Calculated properties

We ran HSE06 + spin-orbit coupling on free holes in O7Ti2Zn3 (Cmc2_1, orthorhombic) and found that its thermopower at room temperature for a doping level of 1e+18 cm⁻³ is 707 uV/K, its thermopower at room temperature for a doping level of 1e+19 cm⁻³ is 509 uV/K, its thermopower at room temperature for a doping level of 1e+20 cm⁻³ is 318 uV/K and its thermopower at room temperature for a doping level of 1e+21 cm⁻³ is 160 uV/K.
When Ba6P3Sb (P2_1/m, monoclinic) is calculated with r²SCAN+rVV10 shifted to the HSE06 gap, the refractive index n along [010] at λ = 589 nm is 3.16, the refractive index n at 50° from [100] (λ = 589 nm) is 3.32 and the n at 589 nm along the indicatrix axis 33° from the crystallographic c axis is 3.66.
When CaHgO2 (R-3m, rhombohedral) is calculated with HSE06, the theoretical E_gap is 3.84 eV.
We ran r²SCAN on Ba2RhIrN2 (Pmmm) and found that its 5p orbital population per Ba atom (occupied states) is 6.0, its occupied Ba 5p band center relative to the Fermi level is -12.99 eV, its 4d orbital population per Rh atom (occupied states) is 8.0, its occupied Rh 4d band center relative to the Fermi level is -2.21 eV, its 5d orbital population per Ir atom (occupied states) is 7.7 and its occupied Ir 5d band center relative to the Fermi level is -2.38 eV.
When In5Mg2Sc (I4/mmm, tetragonal) is calculated with r²SCAN, the volume-normalized absorption cross section of a small nanosphere in water (400–700 nm) is 10 μm²/μm³ and the volume-normalized absorption cross section of a small nanosphere in water (700–1350 nm) is 2.3 μm²/μm³.
We ran PBEsol + spin-orbit coupling on TiW3 (P4/mmm) and found that its superconducting pairing gap is 0.062 meV, its superconducting London penetration depth is 34 nm, its ξ is 1400 nm, its phonon-enhanced Sommerfeld coefficient is 12 mJ/(K² mol of formula units), its density of states at the Fermi level for both spins is 0.87 per eV per atom and its ħΩ_p is 6.8 eV.
We ran r²SCAN+rVV10 on Te4YZr (P2/m, monoclinic) and found that its bulk modulus K is 28 GPa.
When TaWMo2 (Fm-3m) is calculated with r²SCAN, the bulk modulus K is 270 GPa.